ordered AlP0.8Sb0.2 [Imm2, No. 44] by DFT-PBEsol => unit cell volume 438.8 Å³, number of atoms in the cell 20, volume per atom 21.94 Å³
Ti3Mo3Al2 [R32, No. 155] by SevenNet-0 (machine-learned potential) => volume of the conventional unit cell (hexagonal axes, 24 atoms) 378.3 Å³